DFT results

1. BaPd(110) (space group Cmcm), Ba-terminated, with Pd beneath: DFT (r2SCAN) surface relaxation Δz of the outer Ba atoms (relative to the slab center, outward positive) -0.10 Å
2. KNaTl$_{2}$O$_{2}$ (space group Cm): r2SCAN+SOC valence-band spin splitting 6 meV, conduction-band spin splitting 1 meV
3. Ba$_{3}$CaGe$_{2}$O$_{8}$ (space group P$\bar{3}$m1): DFT (r2SCAN) (remark: has imaginary modes) most negative vibrational frequency of the lattice -62 1/cm, maximum phonon frequency 876 1/cm, ω$_{LO}$,max at Γ 876 1/cm
4. Co8Al16B (space group R-3m), no spin: DFT (r2SCAN) V/N 13 Å³ per atom
5. ZrTiTe$_{4}$ (space group P2/m), substitutional bismuth on the zirconium site ($\mathrm{Bi_{Zr}}$), sublattice concentration 1/4: SevenNet-l3i5 (machine-learned potential) (remark: doubtful: it includes the strain energy of another functional's geometry) substitutional energy 2.5 eV
6. Rh$_{5}$IrPt$_{4}$ (space group P4/mmm): DFT (r2SCAN) elastic stiffness constant C$_{11}$ 474 GPa, elastic stiffness constant C$_{12}$ 161 GPa, elastic stiffness constant C$_{13}$ 205 GPa, elastic stiffness constant C$_{33}$ 382 GPa, elastic stiffness constant C$_{44}$ 147 GPa, elastic stiffness constant C$_{66}$ 107 GPa
7. NaAlB$_{14}$ (space group Imma): DFT (r2SCAN) NN B–B separation 1.75 Å, nearest-neighbour bond length d(Al–B) 2.08 Å, nearest-neighbour bond length d(Na–B) 2.51 Å
8. stibiocolumbite (NbSbO$_{4}$): DFT (r2SCAN) average Nb vibrational frequency ω$_{av}$ 251 1/cm, average Sb vibrational frequency ω$_{av}$ 150 1/cm, average O vibrational frequency ω$_{av}$ 417 1/cm
9. Rb$_{2}$TiF$_{6}$ (space group P6$_{3}$mc): r2SCAN+SOC valence-band spin splitting 4 meV, conduction-band spin splitting 0.00 meV
10. Au$_{2}$CdSiSeTe$_{3}$ (space group P1): PET-MAD-S 1.6 (machine-learned potential) shear modulus (VRH average) 6.45 GPa, E$_{VRH}$ 17.34 GPa, Hill-averaged Poisson ratio 0.343, isotropic aggregate V$_{P}$ 2.001 km s⁻¹, polycrystalline transverse sound velocity 0.978 km s⁻¹, Debye temperature Θ$_{D}$ from the average sound velocity 104.5 K
11. cubic CdTe(110)/tetragonal CaHCl(001) junction: r2SCAN+rVV10 with HSE06 band edges VBO (CdTe − CaHCl) 1.67 eV, CBO (CdTe − CaHCl) -1.96 eV
12. Ba$_{2}$YFeO$_{6}$ (space group Fm$\bar{3}$m): r2SCAN+U net spin moment 0.0 μB per atom